Task: estimate the r2SCAN result for LaPtAl in Pbcm, no. 57.
Answer: cell volume V (12 atoms) 266.0 Å³

Task: estimate the LDA result for CaB2C2 in Pnnm.
Answer: cell volume V (Z = 2) 105.4 Å³

Task: estimate the r2SCAN+U result for Cu3Ti2O6 in C2/m.
Answer: cell volume V (Z = 2) 276.5 Å³

Task: estimate the r2SCAN result for Na2SbAsSe4 in P1, no. 1.
Answer: cell volume V (Z = 2) 440.6 Å³

Task: estimate the PET-MAD-S 1.6 (machine-learned potential) result for ScNbSi2 in Pmn2_1, no. 31.
Answer: cell volume V 131.0 Å³ and number of formula units Z 2

Task: estimate the r2SCAN+rVV10 result for MgO6H12I8 in P-1, no. 2.
Answer: cell volume V 515.7 Å³ and number of formula units Z 1

Task: estimate the MACE-MPA-0 (machine-learned potential) result for YSc5Ni2Zn4 in C2/m.
Answer: cell volume V 440.4 Å³, number of atoms in the cell 24 and volume per atom 18.35 Å³

Q: What does PET-OMAD-S (machine-learned potential) give for CaPdSn4 in Cmcm, no. 63?
A: The cell volume V is 580.8 Å³, the number of formula units Z is 4 and the volume per atom is 24.20 Å³.